[r2SCAN+rVV10] RbMn2CuSb2 (space group I4/mmm): theoretical density = 4.99 g/cm³, energy above the lowest-energy combination of other phases = 134 meV atom⁻¹, crystal binding energy relative to isolated atoms = 3.12 eV/atom
[r2SCAN+rVV10] KNbSe2 (space group P63mc): theoretical density = 5.34 g/cm³, energy above the lowest-energy combination of other phases = 10 meV atom⁻¹, crystal binding energy relative to isolated atoms = 4.47 eV/atom
[GGA-PBE] HfTa₄Ge₃B (space group P3̄1m), non-spin-polarized: theoretical density = 13.25 g/cm³, crystal binding energy relative to isolated atoms = 6.77 eV/atom, density of states at the Fermi energy = 0.34 per eV per atom
[r2SCAN+rVV10] CsAgCd2I6 (space group P21): theoretical density = 5.00 g/cm³, crystal binding energy relative to isolated atoms = 2.33 eV/atom
[GGA-PBEsol] Hf₄CN₃ (space group Pm3̄m): theoretical density = 13.74 g/cm³, mean distance to the closest neighbouring atom = 2.264 angstrom, cell length a = 4.528 angstrom, ⟨d⟩ from the Hf site to its 6 NNs = 2.264 angstrom
[r²SCAN] La₂Ce₂O₇ (space group Fd3̄m): theoretical density = 6.36 g/cm³, energy above the lowest-energy combination of other phases = 15 meV atom⁻¹, crystal binding energy relative to isolated atoms = 6.93 eV/atom
[GGA-PBE] Mg2CrO4Br2 (space group Amm2): theoretical density = 1.95 g/cm³, energy above the lowest-energy combination of other phases = 44 meV atom⁻¹, crystal binding energy relative to isolated atoms = 4.38 eV/atom
[r²SCAN] Ni₆Si₂B (space group P6̄2m): theoretical density = 7.73 g/cm³, energy above the lowest-energy combination of other phases = -16 meV atom⁻¹, crystal binding energy relative to isolated atoms = 5.29 eV/atom, density of states at the Fermi energy = 0.41 per eV per atom
[r2SCAN+rVV10] Ca₂Y₂Sb₂O (space group I4/mmm): theoretical density = 5.12 g/cm³, energy above the lowest-energy combination of other phases = 126 meV atom⁻¹, crystal binding energy relative to isolated atoms = 4.79 eV/atom, density of states at the Fermi energy = 0.49 per eV per atom
[r2SCAN+rVV10] BiCuI₄ (space group Imma): theoretical density = 5.87 g/cm³, energy above the lowest-energy combination of other phases = 57 meV atom⁻¹, crystal binding energy relative to isolated atoms = 2.43 eV/atom
[r2SCAN+U] LiFe₂Cl₅ (space group I4₁/amd): theoretical density = 2.49 g/cm³
[r²SCAN] Li₂GeBr₄ (space group Fmm2): theoretical density = 3.81 g/cm³, energy above the lowest-energy combination of other phases = 36 meV atom⁻¹, crystal binding energy relative to isolated atoms = 2.98 eV/atom